First-principles data

Crystal & Symmetry & Case & Functional & Remark & Result \\
\hline
PdCrF5 & C2/c, no. 15 & - & r²SCAN+U & - & net magnetization 0.0 μB per atom \\
cubic Y2O3 & - & oxygen interstitial (O_i) & hybrid DFT (HSE06) & further charges may be stable & charge-state transition level (+1/0) referenced to the VBM 0.74 eV; charge-state transition level (+1/0) under the CBM 4.91 eV; charge-state transition level (0/-2) referenced to the VBM 2.02 eV; charge-state transition level (0/-2) under the CBM 3.63 eV \\
CuAu-type CuInS2 & - & - & DFT-PBEsol & - & shear modulus (VRH average) 26.32 GPa; aggregate Young's modulus Y (VRH) 70.82 GPa; ΔE relative to I-42d 1.82 meV/atom; VRH Poisson's ratio 0.345; polycrystalline P-wave velocity 4.796 km/s; S-wave velocity of the polycrystalline material 2.332 km/s \\
HfFeSb & P-62m, no. 189 & - & DFT (r2SCAN) & - & electronic DOS at the Fermi energy 0.42 per eV per atom \\
ScNb2Mn9 & C2/m, no. 12 & - & DFT (r2SCAN) & - & elastic tensor component C44 58.7 GPa; elastic tensor component C55 71.8 GPa; elastic tensor component C66 78.6 GPa; elastic tensor component C15 -1.9 GPa; elastic tensor component C25 -4.5 GPa; elastic tensor component C35 -8.1 GPa \\
Gd3Fe5O12 & Ia-3d, no. 230 & - & mTASK & - & largest local magnetic moment (spin contribution) 6.780 μB \\
Zr15VO32 & P1 & - & hybrid DFT (HSE06) & - & size of the largest magnetic moment inside any vanadium atomic sphere 0.77 μB \\
La3Ir & Pnma & (100) surface, 7.3 Å film & HSEsol+SOC & - & WF 2.8 eV \\
RbKHgBr4 & P21/m, no. 11 & - & hybrid DFT (HSE06) & - & calculated band-gap energy 3.4 eV \\
Ba2CoO4 & Cmcm, no. 63 & - & r²SCAN+U & - & formation energy relative to the convex hull 122 meV/atom; theoretical density 4.84 g/cm^3 \\
CsP & P212121, no. 19 & - & r²SCAN+rVV10 & - & electron effective mass mn* (density of states) 0.86 m₀; Nc at 300 K 2e+19 cm⁻³; energy separation between the two lowest conduction bands 0.22 eV; effective mass of a hole (m*h) 0.88 m₀; m*_DOS,h 1.2 m₀; effective density of states for holes at T = 300 K 3.1e+19 cm⁻³ \\
chalcopyrite LiGaTe2 & - & at 300 kelvin & r²SCAN+rVV10 & - & κL along a 5.3 W/(m·K); lattice thermal conductivity along [010] 5.3 W/(m·K); κL,c 7.2 W/(m·K) \\
Y4ZnInO & Cmcm, no. 63 & - & DFT (r2SCAN) & - & spectral reflectance R(λ) at 450 nm 49 %; spectral reflectance R(λ) at 550 nm 50 %; spectral reflectance R(λ) at 633 nm 54 %; spectral reflectance R(λ) at 650 nm 54 % \\
ZnIn3AsSe4 & P1, no. 1 & - & r²SCAN+rVV10 and r²SCAN & signs depend on the cell's orientation & piezoelectric coefficient d21 0.0 pC/N; piezoelectric coefficient d22 0.4 pC/N; piezoelectric coefficient d23 0.5 pC/N; piezoelectric coefficient d24 0.5 pC/N; piezoelectric coefficient d25 3.6 pC/N; piezoelectric coefficient d26 3.9 pC/N \\
Sc2Se3 & C2/c, no. 15 & at 600 kelvin & DFT (r2SCAN) & - & size of cubic forces relative to harmonic forces in per cent for classical thermal motion 26; Γ_4ph as a percentage of Γ_total for heat-carrying phonons 13; percentage of lattice thermal conductivity from wave-like tunnelling 14 \\
PdAu3Sn4 & P2/c, no. 13 & Sn-119 Moessbauer spectrometry & DFT (r2SCAN) & - & site-averaged isomer shift δIS (CaSnO3 or SnO2 reference) 2.34 mm/s \\